First-principles data

Compound & Space group & System & Method & Median free path (heat carriers) [nm] & Median speed (heat carriers) [km/s] & Median lifetime (heat carriers) [ps] \\
\hline
full-Heusler Fe2TaAl & Fm-3m & at 600 K & r2SCAN meta-GGA & 90 & 3.7 & 25 \\
Na4Mn2O5 & Fddd & at 600 K & r2SCAN+U & 12 & 3.8 & 2.7 \\
Li2AgSbS4 & I-4 & at 300 K & r2SCAN meta-GGA & 61 & 1.8 & 30 \\
trigonal ScAlTeO$_6$ & #163 & temperature: 300 K & r2SCAN meta-GGA & 47 & 4.0 & 11 \\
rhombohedral Sr$_3$Fe$_2$(SeO$_3$)$_6$ & #167 & temperature: 300 K & r2SCAN+U & 42 & 2.3 & 15 \\
HgCr2S4 & Fd-3m & at 600 K & r2SCAN meta-GGA & 7.3 & 2.2 & 4.5 \\
trigonal SrZnNiF$_6$ & #163 & temperature: 300 K & r2SCAN+U & 18 & 2.5 & 6.6 \\
tetragonal LiCu$_2$AsS$_4$ & #121 & temperature: 300 K & r2SCAN meta-GGA & 100 & 2.5 & 30 \\
orthorhombic TaOF$_3$ & #63 & temperature: 300 K & r2SCAN+rVV10 & 15 & 4.2 & 3.2 \\
InVO4 & Cmcm & at 600 K & r2SCAN meta-GGA & 33 & 2.8 & 11 \\
Ba3Ge2B6O16 & P-1 & at 300 K & r2SCAN meta-GGA & 8.6 & 2.4 & 4.1 \\
Ba2GaTaO6 & Fm-3m & at 600 K & r2SCAN meta-GGA & 7.9 & 3.0 & 3.7 \\
tetragonal CsAuCl$_3$ perovskite & #139 & temperature: 300 K & r2SCAN+rVV10 & 4.7 & 1.3 & 3.4 \\
monoclinic NaMnF$_4$ & #14 & temperature: 300 K & r2SCAN+U & 7.8 & 2.6 & 2.5 \\
monoclinic ScGa$_2$MoO$_6$ & #15 & temperature: 300 K & r2SCAN+U & 140 & 3.4 & 36 \\
cubic AgInCr$_4$Se$_8$ & #216 & temperature: 300 K & r2SCAN meta-GGA & 120 & 2.1 & 42 \\
rhombohedral Ag$_2$Cr$_3$SbS$_8$ & #166 & temperature: 600 K & r2SCAN meta-GGA & 21 & 2.4 & 9.3 \\
Cu2ZnSiTeSe3 & Cm & at 600 K & r2SCAN meta-GGA & 64 & 2.3 & 23 \\
monoclinic Mn$_2$P$_2$S$_7$ & #5 & temperature: 600 K & r2SCAN meta-GGA & 19 & 2.3 & 7.7 \\
monoclinic Sr$_2$GaGeN & #11 & temperature: 600 K & r2SCAN meta-GGA & 15 & 2.4 & 5.7 \\
paratellurite (TeO$_2$) & - & temperature: 600 K & r2SCAN meta-GGA & 7.2 & 2.1 & 3.8 \\
tetragonal BeAl$_2$S$_4$ & #121 & temperature: 600 K & r2SCAN meta-GGA & 54 & 3.8 & 13 \\
tetragonal NiSi$_3$P$_4$ & #121 & temperature: 300 K & r2SCAN meta-GGA & 230 & 4.0 & 54 \\
trigonal BaPtRuO$_6$ & #149 & temperature: 300 K & r2SCAN meta-GGA & 15 & 2.4 & 7.6 \\